Calculated properties

DFT (r2SCAN) gives Mo3Co4Si5 in Pmm2 a unit cell volume of 143.2 Å³ and a number of atoms in the cell of 12.

r2SCAN+U gives Mn3GeO6 in R3 a unit cell volume (hexagonal axes, 30 atoms) of 311.7 Å³.

DFT (PBEsol) gives Ta₃Co₈Al in C2/m a unit cell volume (Z = 2) of 283.4 Å³ and a volume per atom of 11.81 Å³.

DFT (PBEsol) predicts that Al₃BN₂As₂ in Cm has a unit cell volume (16 atoms) of 222.5 Å³.

SCAN gives ScInAl₂N₄ in P4̄m2 a unit cell volume of 100.3 Å³ and a number of formula units Z of 1.

DFT (r2SCAN) predicts that Hf₂SnN MAX phase in P6₃/mmc has a unit cell volume (Z = 2) of 132.9 Å³.

DFT (PBEsol) gives CdF₂ in P4₂/mnm a unit cell volume of 92.18 Å³ and a number of atoms in the cell of 6.

HSEsol gives KAg2NbS4 in Ama2 a unit cell volume (32 atoms) of 880.0 Å³.

DFT (PBEsol) gives VW₃CN₃ in P6̄m2 a unit cell volume (Z = 1) of 77.72 Å³ and a volume per atom of 9.715 Å³.

GFN1-xTB (tight binding) gives rock-salt TiC a unit cell volume (Z = 4) of 78.40 Å³ and a volume per atom of 9.800 Å³.

HSEsol gives Ga2S3 in P42nm a unit cell volume (20 atoms) of 502.0 Å³.

LDA+SOC gives NbTaAl₁₀ in P312 a unit cell volume of 188.6 Å³ and a number of atoms in the cell of 12.